Simulation summary

MgBeSn2As4 [I-4]
functional: r2SCAN
Kurtz–Perry effective second-harmonic generation coefficient d_KP: 67.4 pm/V
maximum second-order NLO coefficient d for co-polarized fundamental and SH waves: 92.1 pm/V
Miller's ratio: 0.068 pm/V

SrPtTeO6 [P312]
functional: r2SCAN
Kurtz–Perry effective second-harmonic generation coefficient d_KP: 1.61 pm/V
maximum second-order NLO coefficient d for co-polarized fundamental and SH waves: 2.34 pm/V
Miller's ratio: 0.056 pm/V

YAgSe2 [P212121]
functional: r2SCAN
Kurtz–Perry effective second-harmonic generation coefficient d_KP: 0.64 pm/V
maximum second-order NLO coefficient d for co-polarized fundamental and SH waves: 0.88 pm/V
Miller's ratio: 0.002 pm/V

KCa4(BO3)3 [Ama2]
functional: r2SCAN
Kurtz–Perry effective second-harmonic generation coefficient d_KP: 0.41 pm/V
maximum second-order NLO coefficient d for co-polarized fundamental and SH waves: 0.66 pm/V
Miller's ratio: 0.052 pm/V

Ga3Al2P3S3 [Pmm2]
functional: r2SCAN
Kurtz–Perry effective second-harmonic generation coefficient d_KP: 16.4 pm/V
maximum second-order NLO coefficient d for co-polarized fundamental and SH waves: 24.4 pm/V
Miller's ratio: 0.096 pm/V

strontium titanate (SrTiO3) [P4mm]
functional: r2SCAN
Kurtz–Perry effective second-harmonic generation coefficient d_KP: 7.23 pm/V
maximum second-order NLO coefficient d for co-polarized fundamental and SH waves: 11.8 pm/V
Miller's ratio: 0.078 pm/V

SrCaSeS [R3m]
functional: r2SCAN
Kurtz–Perry effective second-harmonic generation coefficient d_KP: 0.13 pm/V
maximum second-order NLO coefficient d for co-polarized fundamental and SH waves: 0.18 pm/V
Miller's ratio: 0.003 pm/V

Ag2MgSiS4 [I-42m]
functional: r2SCAN
Kurtz–Perry effective second-harmonic generation coefficient d_KP: 2.20 pm/V
maximum second-order NLO coefficient d for co-polarized fundamental and SH waves: 3.01 pm/V
Miller's ratio: 0.028 pm/V

Zn2Si2As3P [C2]
functional: r2SCAN
Kurtz–Perry effective second-harmonic generation coefficient d_KP: 64.9 pm/V
maximum second-order NLO coefficient d for co-polarized fundamental and SH waves: 92.2 pm/V
Miller's ratio: 0.074 pm/V

NbCu3Te2S2 [Cmm2]
functional: r2SCAN
Kurtz–Perry effective second-harmonic generation coefficient d_KP: 19.4 pm/V
maximum second-order NLO coefficient d for co-polarized fundamental and SH waves: 29.1 pm/V
Miller's ratio: 0.066 pm/V

BeHgTe2 [P-4m2]
functional: r2SCAN
Kurtz–Perry effective second-harmonic generation coefficient d_KP: 67.2 pm/V
maximum second-order NLO coefficient d for co-polarized fundamental and SH waves: 91.8 pm/V
Miller's ratio: 0.107 pm/V

Ga3O3(AsO4) [R3m]
functional: r2SCAN
Kurtz–Perry effective second-harmonic generation coefficient d_KP: 0.43 pm/V
maximum second-order NLO coefficient d for co-polarized fundamental and SH waves: 0.68 pm/V
Miller's ratio: 0.029 pm/V

tantalum pentoxide (Ta2O5) [C2]
functional: r2SCAN
Kurtz–Perry effective second-harmonic generation coefficient d_KP: 4.95 pm/V
maximum second-order NLO coefficient d for co-polarized fundamental and SH waves: 7.70 pm/V
Miller's ratio: 0.055 pm/V

InCoTeO6 [P312]
functional: r2SCAN
Kurtz–Perry effective second-harmonic generation coefficient d_KP: 4.36 pm/V
maximum second-order NLO coefficient d for co-polarized fundamental and SH waves: 6.32 pm/V
Miller's ratio: 0.069 pm/V

MoWS4 [Cmm2]
functional: r2SCAN
Kurtz–Perry effective second-harmonic generation coefficient d_KP: 9.31 pm/V
maximum second-order NLO coefficient d for co-polarized fundamental and SH waves: 15.1 pm/V
Miller's ratio: 0.009 pm/V

Mg2TeS [P3m1]
functional: r2SCAN
Kurtz–Perry effective second-harmonic generation coefficient d_KP: 1.68 pm/V
maximum second-order NLO coefficient d for co-polarized fundamental and SH waves: 2.23 pm/V
Miller's ratio: 0.039 pm/V